Calculated properties

junction between AlAsSb (Sb fraction 0.75) and AlAsSb (Sb fraction 0.3125) grown on InAs0.3125P0.6875(001) / HSE06+SOC / electron barrier from the first layer into the second -0.200 eV / hole barrier from the first layer into the second 0.283 eV / calculated first layer's gap 1.368 eV / calculated second layer's gap 1.450 eV
Si0.03125Ge0.96875/Si0.1875Ge0.8125 on Ge(001) / HSE06+SOC / electron barrier from the first layer into the second -0.00506 eV / hole barrier from the first layer into the second 0.0961 eV / calculated first layer's gap 0.733 eV / calculated second layer's gap 0.824 eV
InAs/In0.375Al0.625As0.25Sb0.75 on GaSb(001) / HSE06+SOC / electron barrier from the first layer into the second 1.222 eV / hole barrier from the first layer into the second -0.303 eV / calculated first layer's gap 0.263 eV / calculated second layer's gap 1.182 eV
junction between CaSnO3 and KTa0.5Nb0.5O3 grown on SrTiO3(001) / a dielectric-dependent hybrid+SOC (remark: this method failed a lab check: barrier for electrons) / electron barrier from the first layer into the second -1.176 eV